DFT results

[r²SCAN+U] Li₃CuFe₂O₆ (lithium copper iron oxide) (C2/m, monoclinic): total spin moment = 0.00 μB per formula unit
[PBEsol] VCu₃ intermetallic (Pm-3m, cubic) (remark: another spin order may be lower): magnetic moment = 3.00 μB per formula unit
[HSEsol] Ag₂S (silver sulfide) (Cmcm, orthorhombic): total magnetic moment = 0.00 μB per formula unit
[r2SCAN] perovskite BaZrS3 (Pnma): net moment per formula unit = 0.00 μB
[r2SCAN] Sr2TiGeO6 (P4/mmm): total magnetic moment = 0.00 μB per formula unit
[PBE] U3Fe2Si7 (Cmmm): total spin moment = 0.00 μB/formula unit
[r²SCAN+rVV10] Mg₄SbTe₂I (I-42m, tetragonal): total magnetic moment = 0.00 μB/formula unit
[r²SCAN+U+rVV10] NaNi₂AlO₆ (sodium nickel aluminum oxide) (C2/m, monoclinic): net magnetic moment = 0.00 μB per formula unit
[r²SCAN+rVV10] Rb3CrF6 (Fm-3m): magnetic moment per formula unit = 3.0 μB
[r2SCAN] CaPt₃Ge₂ (calcium platinum germanide) (Imma, orthorhombic): magnetic moment per formula unit = 0.00 μB
[r2SCAN] ErSF (P4/nmm, tetragonal) (remark: 4f moments left out): net magnetic moment = 0.00 μB per formula unit
[r2SCAN] ScHfSi (scandium hafnium silicide) (P4/nmm, tetragonal): total spin moment per formula unit = 0.00 μB
[PBEsol] MnO (F-43m) (remark: other calculations of this phase find no net moment): magnetic moment per formula unit = 4.89 μB
[LDA] CaFeO2 (P4/mmm) (remark: other calculations of this phase find no net moment): magnetic moment = 3.01 μB per formula unit
[PBEsol] L12 Ni3Fe (Pm-3m): total magnetic moment per formula unit = 4.71 μB
[r2SCAN] CaAc₂HfS₆ (calcium actinium hafnium sulfide) (P2₁/c, monoclinic): magnetic moment = 0.00 μB per formula unit
[r²SCAN+rVV10] Li₃TaO₄ (lithium tantalum oxide) (P2/c, monoclinic): net moment = 0.00 μB per formula unit
[EV93] BaCrSO (P2₁/m, monoclinic): magnetic moment = 0.00 μB/formula unit
[r2SCAN] NaGdO₂ (sodium gadolinium oxide) (I4₁/amd, tetragonal): magnetic moment per formula unit = 0.00 μB
[r2SCAN] Zn₁₉Hf₁₁Zr₈TaN₄₀ (Cm, monoclinic): net moment = 0.00 μB/formula unit
[r2SCAN] MgPdHg2 (I4/mmm): total spin moment per formula unit = 0.00 μB
[RPBE] VTaO₄ (vanadium tantalum oxide) (I4₁md, tetragonal): net moment = 2.00 μB per formula unit
[r²SCAN+rVV10] RbAuSnTe₃ (rubidium gold tin telluride) (P4cc, tetragonal): magnetic moment = 0.00 μB/formula unit
[r²SCAN+U] La₂CrVO₆ (lanthanum chromium vanadium oxide) (C2/m, monoclinic) (remark: the magnetic order is undecided): net moment = 1.0 μB/formula unit